Computed values

crystal & space group & method & result \\
\hline
Ti$_{12}$NiZn$_3$ & P4/mmm, No. 123 & r2SCAN meta-GGA & ⟨V$_{Bader}$⟩(Ti) 13.9 Å^3; ⟨V$_{Bader}$⟩(Ni) 21.5 Å^3; ⟨V$_{Bader}$⟩(Zn) 21.6 Å^3 \\
AgAu7In2Sn2 & I4/mmm & r2SCAN meta-GGA & ⟨V$_{Bader}$⟩(Ag) 15.3 Å^3; ⟨V$_{Bader}$⟩(Au) 22.4 Å^3; ⟨V$_{Bader}$⟩(In) 25.3 Å^3; ⟨V$_{Bader}$⟩(Sn) 23.3 Å^3 \\
vimsite (calcium metaborate dihydrate) & - & r2SCAN meta-GGA & ⟨V$_{Bader}$⟩(Ca) 12.1 Å^3; ⟨V$_{Bader}$⟩(H) 1.9 Å^3; ⟨V$_{Bader}$⟩(B) 1.2 Å^3; ⟨V$_{Bader}$⟩(O) 13.9 Å^3 \\
nickel bismuthide & Cmcm, No. 63 & r2SCAN meta-GGA & ⟨V$_{Bader}$⟩(Ni) 13.7 Å^3; ⟨V$_{Bader}$⟩(Bi) 23.7 Å^3 \\
La3ScMg4 & P4/mmm & r2SCAN meta-GGA & ⟨V$_{Bader}$⟩(La) 32.6 Å^3; ⟨V$_{Bader}$⟩(Sc) 20.5 Å^3; ⟨V$_{Bader}$⟩(Mg) 29.2 Å^3 \\
TlNpS2F & P21/m & r²SCAN+rVV10 & ⟨V$_{Bader}$⟩(Tl) 30.8 Å^3; ⟨V$_{Bader}$⟩(Np) 18.9 Å^3; ⟨V$_{Bader}$⟩(S) 30.5 Å^3; ⟨V$_{Bader}$⟩(F) 17.4 Å^3 \\
NbVGeC & P-3m1, No. 164 & r2SCAN meta-GGA & ⟨V$_{Bader}$⟩(Nb) 12.8 Å^3; ⟨V$_{Bader}$⟩(V) 9.2 Å^3; ⟨V$_{Bader}$⟩(Ge) 19.1 Å^3; ⟨V$_{Bader}$⟩(C) 11.2 Å^3 \\
Ca$_3$Ag$_8$Bi & R3m, No. 160 & r2SCAN meta-GGA & ⟨V$_{Bader}$⟩(Ca) 14.9 Å^3; ⟨V$_{Bader}$⟩(Ag) 23.0 Å^3; ⟨V$_{Bader}$⟩(Bi) 32.5 Å^3 \\
Cs$_2$AgCeCl$_6$ & Fm-3m, No. 225 & r²SCAN+U & ⟨V$_{Bader}$⟩(Cs) 40.9 Å^3; ⟨V$_{Bader}$⟩(Ag) 19.0 Å^3; ⟨V$_{Bader}$⟩(Ce) 19.6 Å^3; ⟨V$_{Bader}$⟩(Cl) 34.1 Å^3 \\
Mn$_3$FeRh$_{12}$ & P4/mmm, No. 123 & r2SCAN meta-GGA & ⟨V$_{Bader}$⟩(Mn) 9.8 Å^3; ⟨V$_{Bader}$⟩(Fe) 9.8 Å^3; ⟨V$_{Bader}$⟩(Rh) 14.9 Å^3 \\
La$_3$Ni$_2$Cu$_4$ & C2/m, No. 12 & r2SCAN meta-GGA & ⟨V$_{Bader}$⟩(La) 22.4 Å^3; ⟨V$_{Bader}$⟩(Ni) 19.2 Å^3; ⟨V$_{Bader}$⟩(Cu) 18.8 Å^3 \\
Ca$_2$PuO$_5$ & C2/c, No. 15 & r²SCAN+U & ⟨V$_{Bader}$⟩(Ca) 12.4 Å^3; ⟨V$_{Bader}$⟩(Pu) 14.0 Å^3; ⟨V$_{Bader}$⟩(O) 16.2 Å^3 \\
Ba2NbWN5 & Cmc21 & r2SCAN meta-GGA & ⟨V$_{Bader}$⟩(Ba) 23.3 Å^3; ⟨V$_{Bader}$⟩(Nb) 11.4 Å^3; ⟨V$_{Bader}$⟩(W) 12.1 Å^3; ⟨V$_{Bader}$⟩(N) 16.3 Å^3 \\
TmWO$_4$Br & P-1, No. 2 & r2SCAN meta-GGA & ⟨V$_{Bader}$⟩(Tm) 12.8 Å^3; ⟨V$_{Bader}$⟩(W) 11.0 Å^3; ⟨V$_{Bader}$⟩(O) 15.6 Å^3; ⟨V$_{Bader}$⟩(Br) 34.7 Å^3 \\
Tb2TiO5 & Pnma & r2SCAN meta-GGA & ⟨V$_{Bader}$⟩(Tb) 13.8 Å^3; ⟨V$_{Bader}$⟩(Ti) 7.6 Å^3; ⟨V$_{Bader}$⟩(O) 14.6 Å^3 \\
SrIBr$_2$ & C2/m, No. 12 & r²SCAN+rVV10 & ⟨V$_{Bader}$⟩(Sr) 19.3 Å^3; ⟨V$_{Bader}$⟩(I) 47.0 Å^3; ⟨V$_{Bader}$⟩(Br) 41.4 Å^3 \\